* Pt5 S4 (space group No. 14): r2SCAN volume of the conventional unit cell (Z = 2) 303.8 Å³
* N1 S3 Tl3 (space group No. 160): LDA volume of the conventional unit cell (hexagonal axes) 462.4 Å³, number of formula units Z 3, volume per atom 22.02 Å³
* Sr6Ca2As2Te5 (space group R-3m): r²SCAN+rVV10 volume of the conventional unit cell (hexagonal axes, 45 atoms) 1567 Å³
* Al1 As6 In5 (space group No. 8): PBEsol volume of the conventional unit cell 653.5 Å³, number of atoms in the cell 24
* Ga3 Ir1 V12 (space group No. 47): r2SCAN volume of the conventional unit cell (Z = 1) 215.7 Å³
* Nb1 Ni2 (space group No. 191): r²SCAN+rVV10 volume of the conventional unit cell 38.66 Å³, number of formula units Z 1, volume per atom 12.89 Å³
* Hf3 N4 Ti1 (space group No. 8): SevenNet-l3i5 (machine-learned potential) volume of the conventional unit cell (16 atoms) 180.3 Å³, volume per atom 11.27 Å³
* Sn5Si3 (space group P-43m): PBE volume of the conventional unit cell 240.0 Å³, number of atoms in the cell 8